According to r2SCAN meta-GGA, ordered In0.25Ga0.75N (Cm) has a formation energy per atom of -0.5 eV/atom. At the r2SCAN meta-GGA level, Co3S4(100) surface (Fd-3m) (terminated by 2 S over 2 Co, from the bulk band edges) shows an E_vac − E_VBM of 5.9 eV. At the r2SCAN+SOC level, electron carriers in cubic AgBiCl6Cs2 shows a Seebeck coefficient S at T = 900 K and doping concentration 1e+18 cm⁻³ of -691 uV/K, a Seebeck coefficient S at T = 900 K and doping concentration 1e+19 cm⁻³ of -493 uV/K, a Seebeck coefficient S at T = 900 K and doping concentration 1e+20 cm⁻³ of -296 uV/K and a Seebeck coefficient S at T = 900 K and doping concentration 1e+21 cm⁻³ of -100 uV/K. At the r2SCAN+rVV10 level, Er5Sb3 (P63/mcm) shows a mean net atomic charge of Er from Bader analysis of 1.18 e and a mean net atomic charge of Sb from Bader analysis of -1.96 e.